First-principles data

We ran HSE06 on Co6O5F7 (P1) and found that its max abs(m) in Co atomic spheres is 3.03 Bohr magnetons and its max abs(m) in O atomic spheres is 0.33 Bohr magnetons.
When Na$_{3}$VCl$_{6}$ (#5) is calculated with HSE06, the max abs(m) in V atomic spheres is 1.77 Bohr magnetons.
We ran HSE06 on Ni3Mn2Nb(PO4)6 (P1) and found that its max abs(m) in Mn atomic spheres is 3.53 Bohr magnetons, its max abs(m) in Ni atomic spheres is 1.72 Bohr magnetons and its max abs(m) in O atomic spheres is 0.14 Bohr magnetons.
We ran HSE06 on BaFeO$_{4}$ (#62) and found that its max abs(m) in Fe atomic spheres is 1.46 Bohr magnetons.
When InGa$_{4}$Te$_{7}$ (#31) is calculated with HSE06, the max abs(m) in In atomic spheres is 0.20 Bohr magnetons.
When Rb$_{3}$TlMn$_{2}$Cl$_{9}$ (#164) is calculated with HSE06, the max abs(m) in Mn atomic spheres is 4.38 Bohr magnetons and the max abs(m) in Tl atomic spheres is 0.24 Bohr magnetons.
We ran HSE06 on Ca$_{2}$FeNpO$_{6}$ (#2) and found that its max abs(m) in Fe atomic spheres is 3.35 Bohr magnetons and its max abs(m) in Np atomic spheres is 1.13 Bohr magnetons.
We ran HSE06 on Li$_{2}$SrCoO$_{4}$ (#121) and found that its max abs(m) in Co atomic spheres is 3.11 Bohr magnetons and its max abs(m) in O atomic spheres is 0.36 Bohr magnetons.